compound & symmetry & method & result \\
\hline
ScZrAg₄ & P4/mmm & r2SCAN & ρ × λ (worst axis) 89.1 ×10⁻¹⁶ Ω m² \\
Y₃RuSe & P2₁/m & r²SCAN+rVV10 & ρ × λ (worst axis) 53.8 ×10⁻¹⁶ Ω m² \\
Ta₅Rh₄Ir & P4/mmm & r2SCAN & ρ × λ (worst axis) 8.34 ×10⁻¹⁶ Ω m² \\
Ba₂NiPd₃Sn₄ & P4̄m2 & r2SCAN & ρ × λ (worst axis) 39.1 ×10⁻¹⁶ Ω m² \\
Y2Au6In & C2/m & r2SCAN & ρ × λ (worst axis) 29.7 ×10⁻¹⁶ Ω m² \\
Sc5Au4Zn & P4/mmm & r2SCAN & ρ × λ (worst axis) 17.7 ×10⁻¹⁶ Ω m² \\
CrIr₂ & Pnma & r2SCAN & ρ × λ (worst axis) 29.1 ×10⁻¹⁶ Ω m² \\
MgMnPdPt & I4̄m2 & r2SCAN & ρ × λ (worst axis) 24.6 ×10⁻¹⁶ Ω m² \\
MnFe & C2/m & r2SCAN & ρ × λ (worst axis) 32.9 ×10⁻¹⁶ Ω m² \\
La₅YSn₃ & P6₃/mcm & r2SCAN & ρ × λ (worst axis) 54.6 ×10⁻¹⁶ Ω m²; spin polarisation of the current 9 % \\
TiTe & Pnma & r2SCAN & ρ × λ (worst axis) 165 ×10⁻¹⁶ Ω m² \\
Y3ZnSi3 & Imm2 & r2SCAN & ρ × λ (worst axis) 34.2 ×10⁻¹⁶ Ω m²; spin polarisation of the current 17 % \\
NiIr₃Ga₃ & Cmmm & r2SCAN & ρ × λ (worst axis) 19.5 ×10⁻¹⁶ Ω m²; spin polarisation of the current 51 % \\
Co6Ga5 & C2/m & r2SCAN & ρ × λ (worst axis) 28.2 ×10⁻¹⁶ Ω m²; spin polarisation of the current 89 % \\
CaY₂Zn & P4mm & r2SCAN & ρ × λ (worst axis) 131 ×10⁻¹⁶ Ω m² \\
Sc₅Co₄Rh & P4/mmm & r2SCAN & ρ × λ (worst axis) 44.1 ×10⁻¹⁶ Ω m² \\